DFT results

ZnGeN2 [R-3m]; DFT-LDA; CBM effective mass 0.44 mₑ
zincblende AlAs [F4̄3m, No. 216], uniaxial strain ε = -1.2% along [110]; DFT-LDA (remark: doubtful); CBM effective mass 0.32 mₑ [expt.: unstrained AlAs (zincblende, F-43m): electron mass 0.35 m_e (X minimum)]
Li₈PtO₆ [R3̄, No. 148]; GLLB-SC; CBM effective mass 2.86 mₑ
Al5BN6 [P31m]; DFT (PBEsol) (remark: doubtful); CBM effective mass 0.34 mₑ
cubic CeO₂, uniaxial strain ε = +2% along [111]; DFT (PBEsol) (remark: doubtful); CBM effective mass 3.35 mₑ
WS₂ [P6₃/mmc, No. 194]; rVV10; CBM effective mass 0.55 mₑ
O3-type NaCoO₂, biaxially strained by +1% in the (0001) plane, cell otherwise fixed; mBJ; CBM effective mass 1.85 mₑ
CdZrO3 [R3c], +3% uniaxial strain along [1-100]; DFT (PBEsol); CBM effective mass 0.41 mₑ
AlB₂N₂P [I4̄m2, No. 119], (001) biaxial strain, ε = +1.2%; DFT (PBEsol); CBM effective mass 0.34 mₑ
fluorite CdF₂ [Fm3̄m, No. 225], under 5 GPa; PBE+SOC; CBM effective mass 0.39 mₑ [expt.: CdF2 (Fm-3m) at ambient pressure: electron mass 0.4 m_e]
KNbS3 [R3m]; MS2; CBM effective mass 0.51 mₑ
zincblende BP, (001) biaxial strain, ε = -2.4%; WC; CBM effective mass 0.30 mₑ [expt.: unstrained BP (zincblende, F-43m): electron mass 0.67 m_e (300 K)]